DFT-PBEsol predicts that ZnAl$_2$ZrN$_4$ (zinc aluminum zirconium nitride) [Pm, monoclinic] has a cell volume V of 95.52 Å³ and a number of atoms in the cell of 8.

DFT-r2SCAN predicts that CaYAgTe$_3$ (calcium yttrium silver telluride) [Cmcm, orthorhombic] has a conventional cell volume (24 atoms) of 717.4 Å³.

DFT-r2SCAN predicts that body-centered cubic V has a unit cell volume (2 atoms) of 26.62 Å³.

DFT-PBE gives the Ti-Ag compound TiAg$_3$ [I4/mmm, tetragonal] a unit cell volume of 139.1 Å³ and a number of atoms in the cell of 8.

DFT-HSE06 gives Ga2BAs3 [Imm2] a cell volume V (Z = 2) of 232.7 Å³.

DFT (LDA) predicts that Au2AlSn [P-6m2] has a volume of the unit cell (4 atoms) of 79.51 Å³.

DFT-HSE06 predicts that In2Al5As4Bi3 [R3m] has a unit cell volume (hexagonal axes) of 1183 Å³, a number of formula units Z of 3 and a volume per atom of 28.16 Å³.

optB88-vdW predicts that Y$_4$C$_2$SbAs [P$\bar{6}$m2, hexagonal] has a unit cell volume (8 atoms) of 170.3 Å³ and a volume per atom of 21.29 Å³.

r2SCAN+rVV10 gives CaBi$_2$Cl$_2$ (calcium bismuth chloride) [P$\bar{3}$m1, trigonal] a conventional cell volume of 321.0 Å³ and a number of formula units Z of 2.

r2SCAN+rVV10 gives Pd2Te3 [Pmmn] a conventional cell volume (Z = 2) of 285.8 Å³.

r2SCAN+D3(BJ) gives Pt8AgPd3Ge4 [Cm] a volume of the unit cell of 484.5 Å³ and a number of atoms in the cell of 32.

PET-OMat-S (machine-learned potential) predicts that HfGeN$_2$ [C2/m, monoclinic] has a volume of the conventional unit cell of 310.0 Å³, a number of atoms in the cell of 24 and a volume per atom of 12.92 Å³.

PET-MAD-S 1.6 (machine-learned potential) predicts that the Ba-Cu-Al compound Ba$_2$Cu$_3$Al [Cm, monoclinic] has a conventional cell volume of 303.4 Å³, a number of atoms in the cell of 12 and a volume per atom of 25.28 Å³.

r2SCAN+SOC gives Y$_2$HfAs$_3$ (yttrium hafnium arsenide) [P$\bar{3}$m1, trigonal] a cell volume V (6 atoms) of 136.3 Å³.

DFT-r2SCAN gives Lu$_4$Nb$_2$O$_{11}$ (lutetium niobium oxide) [P2, monoclinic] a conventional cell volume (Z = 1) of 214.7 Å³.

DFT-PBEsol predicts that Zr$_2$CoNi$_2$PdGe$_3$ [Amm2, orthorhombic] has a volume of the conventional unit cell of 260.2 Å³ and a number of formula units Z of 2.

PET-OMAD-S (machine-learned potential) gives AgScS$_2$ (silver scandium sulfide) [P3m1, trigonal] a volume of the unit cell (4 atoms) of 80.18 Å³.

DFT-r2SCAN predicts that SrCaIn2Al2Te4Se4 [#3] has a unit cell volume (14 atoms) of 441.7 Å³.

rVV10 predicts that YAlI$_4$ (yttrium aluminum iodide) [C2/m, monoclinic] has a unit cell volume of 486.0 Å³ and a number of formula units Z of 2.

DFT-PBEsol predicts that Ruddlesden–Popper Sr$_4$Ti$_3$O$_{10}$ has a cell volume V (Z = 2) of 424.9 Å³.

SevenNet-l3i5+D3(BJ) (machine-learned potential) gives Mg$_2$SiO$_4$ [P$\bar{3}$m1, trigonal] a unit cell volume (Z = 2) of 146.9 Å³.

PET-OMAD-S (machine-learned potential) gives the Lu-Hg-Sn compound LuHgSn [F$\bar{4}$3m, cubic] a volume of the conventional unit cell (12 atoms) of 311.7 Å³.

HSEsol gives the Eu-Pd-Pt-Ag compound EuPd$_2$Pt$_2$Ag [Imm2, orthorhombic] a unit cell volume (12 atoms) of 212.3 Å³.

PET-OMAD-S (machine-learned potential) gives cubic sodium tungsten bronze Na$_3$W$_4$O$_{12}$ [Im$\bar{3}$m, cubic] a cell volume (Z = 2) of 460.8 Å³.